Simulation summary

Crystal, Symmetry, Method, Result
"In0.25Al0.1875Ga0.5625As/In0.5625Al0.0625Ga0.375As0.75P0.25 heterojunction, strained to GaAs (001)", -, HSE06 with spin–orbit coupling, electron barrier from the first layer into the second -0.236 eV; hole barrier from the first layer into the second -0.0191 eV; theoretical first layer's gap 1.26 eV; theoretical second layer's gap 1.01 eV
LaGeNbO6, P-31c, DFT (PBEsol), mean electron effective mass 1.16 m_e
Cs2Zn3ScF12, R-3m, r2SCAN meta-GGA, colour CIELAB (L*) 19; colour CIELAB (a*) 5; colour CIELAB (b*) 3; colour CIELAB (C*) 6
intermetallic Ni14PtZn, Amm2, r²SCAN with spin–orbit coupling, "orbital moments (spins along c, Pt) 0.050 μB; orbital moments (spins along a, Pt) 0.048 μB"